Simulation summary

Crystal	Space group	Theory	Result
Rb₂As₃ (rubidium arsenide)	Fmmm	r²SCAN+rVV10	conventional cell volume 1379 Å³; number of formula units Z 8
Pb4Cd2Se5Te	P-3m1	WC	conventional cell volume 324.0 Å³; number of formula units Z 1; volume per atom 27.00 Å³
PbCrF6	R-3m	SevenNet-0 (machine-learned potential)	conventional cell volume (hexagonal axes, Z = 3) 320.9 Å³; volume per atom 13.37 Å³
ordered BeSe₀.₅S₀.₅	P-4m2	DFT (PBEsol)	conventional cell volume (4 atoms) 62.04 Å³
intermetallic ScTi₅W₂Zn₄	I4/mmm	r2SCAN meta-GGA	conventional cell volume 388.8 Å³; number of atoms in the cell 24; volume per atom 16.20 Å³
Ag₂Sb₂O₇	C2/m	r²SCAN+rVV10	conventional cell volume (22 atoms) 308.1 Å³; volume per atom 14.00 Å³
intermetallic Ag₃In₄	I4/mmm	DFT (PBEsol)	conventional cell volume 290.2 Å³; number of atoms in the cell 14
GaTc₃O₁₂ (gallium technetium oxide)	R3c	r2SCAN meta-GGA	conventional cell volume (hexagonal axes, Z = 6) 1687 Å³
ZrCuAl	Imma	r2SCAN meta-GGA	conventional cell volume 194.9 Å³; number of atoms in the cell 12; volume per atom 16.24 Å³
Cd₄HgSTe₄	Cm	r2SCAN meta-GGA	conventional cell volume 662.5 Å³; number of formula units Z 2
SrMnCoAs₂ (strontium manganese cobalt arsenide)	I-4m2	MACE-MPA-0 (machine-learned potential)	conventional cell volume (Z = 2) 189.1 Å³; volume per atom 18.91 Å³
Sr₂CaSnTe₂Se₂	P2/m	PET-MAD-S 1.6 (machine-learned potential)	conventional cell volume (8 atoms) 256.5 Å³; volume per atom 32.06 Å³
intermetallic RhPt₂	P-3m1	PET-OMat-S (machine-learned potential)	conventional cell volume (3 atoms) 45.29 Å³
cubic PbTiO₃	Pm-3m	r2SCAN meta-GGA	conventional cell volume (5 atoms) 61.14 Å³; volume per atom 12.23 Å³
cotunnite HfO₂	-	DFT (PBE)	conventional cell volume (12 atoms) 122.0 Å³; volume per atom 10.17 Å³
Sr₃Ru₂O₇ (strontium ruthenium oxide)	I4/mmm	DFT (PBEsol)	conventional cell volume 309.1 Å³; number of formula units Z 2
TaTe₂ (tantalum telluride)	R-3m	r²SCAN+rVV10	conventional cell volume (hexagonal axes, 9 atoms) 250.3 Å³; volume per atom 27.81 Å³
RhNi2Pt2	C2/m	MACE-MPA-0 (machine-learned potential)	conventional cell volume 136.9 Å³; number of formula units Z 2
CoSnSi₂ (cobalt tin silicide)	P4/mbm	r2SCAN meta-GGA	conventional cell volume 160.1 Å³; number of formula units Z 2
ordered Sn₀.₁₂₅Ge₀.₆₂₅Si₀.₂₅	P3m1	GFN1-xTB (tight binding)	conventional cell volume (8 atoms) 196.1 Å³
Sc₂VAsO₈	I-4	CHGNet 0.3.0 (machine-learned potential)	conventional cell volume 257.4 Å³; number of atoms in the cell 24; volume per atom 10.72 Å³
Ga4As3Sb	R3m	r2SCAN meta-GGA	conventional cell volume (hexagonal axes) 582.1 Å³; number of atoms in the cell 24
TaNbN₂I₂	Pmm2	r²SCAN+rVV10	conventional cell volume 131.4 Å³; number of formula units Z 1
Zr(CO₃)₂	P4₂/nmc	r²SCAN+rVV10	conventional cell volume (18 atoms) 226.6 Å³